First-principles data

compound	space group	case	functional	remark	result
TcCdO₄I	C2/m, no. 12	-	HSE	-	calculated direct gap Eg^dir 2.19 eV; calculated band gap with SOC 2.12 eV; calculated minimum direct band gap with spin-orbit coupling 2.12 eV
CuSc₅Se₆S₂	R3m, no. 160	under biaxial strain of +0.5% in the (0001) plane	HSE	-	εzz (z normal to the (0001) plane) -0.435 %
LaBaLiTe₃	Cmcm, no. 63	-	r2SCAN + SOC	-	valence-band spin splitting 0.00 meV; valence-band spin-splitting strength αv 0.00 eV Å; SOC-induced conduction-band spin splitting 0.00 meV; coefficient α of the linear-in-k spin splitting in the conduction band 0.00 eV Å
IrCr₃Hf₂	P6₃/mmc, no. 194	-	r²SCAN	-	Cr quadrupolar coupling constant CQ (absolute value) 4.67 MHz; highest nuclear quadrupole resonance frequency of chromium 2.52 MHz
AlP(100)/CdCN₂(011̄2) stack	-	-	r2SCAN+rVV10 with HSE06 band edges	-	valence-band edge of the film above that of the substrate 0.807 eV; conduction-band edge of the film above that of the substrate -0.525 eV
GaAlRe₂Si₂	P2₁/m, no. 11	(2,2) superlattice	HSE	doubtful	electron effective mass 0.48 mₑ
β-Si₃N₄	-	Si-C pair (Si_N–C_N)	r²SCAN	the host may rearrange around C_N–Si_N(+2)	metastable ε(3+/2+) − Ev -0.46 eV; metastable ε(2+/+) − Ev 0.16 eV
SnZr₄C₂	Cmcm, no. 63	-	r²SCAN	-	electric field gradient Vzz at Sn 10.2 ×10²¹ V/m²; asymmetry parameter η of the Sn EFG tensor 0.14; electric field gradient Vzz at C -0.38 ×10²¹ V/m²; asymmetry parameter η of the C EFG tensor 0.32
orthorhombic perovskite GaLaO₃	-	N incorporated on the O sublattice (N_O), on the 8d position, fractional coordinates 0.23, 0.54, 0.73	r2SCAN with HSE06 band edges	-	ε(0/-) − Ev 2.06 eV; Ec − ε(0/-) 3.35 eV
Fe2CoMn3	P2/m	-	v2-sregTM	-	magnetic moment per atom 0.00 μB/atom
CuNi₅	P6̄m2, no. 187	-	PET-OMat-S (machine-learned potential)	-	formation energy 0.03 eV/atom
C₂₀H₁₃ClS	P1̄, no. 2	-	r2SCAN+rVV10	-	Cl quadrupolar coupling constant CQ (absolute value) 68.7 MHz; highest nuclear quadrupole resonance frequency of chlorine 34.4 MHz